Simulation summary

According to PBEsol, Er<sub>2</sub>SbSe (R-3m) has a spin polarization near the Fermi level of -94.07 % and a highest spin magnetic moment among all atomic sites of 2.447 μ_B.